{"formula": "beta-Si₃N₄", "case": "oxygen-hydrogen pair (O_N–Hᵢ)", "xc": "HSE", "remark": "the host may rearrange around O_N–H_i(-4); some electrons of O_N–H_i(-4) may be the host's own; O_N–H_i(-4) may not be converged; shallow levels aren't counted", "lowest charge at which the defect is stable [e]": -4}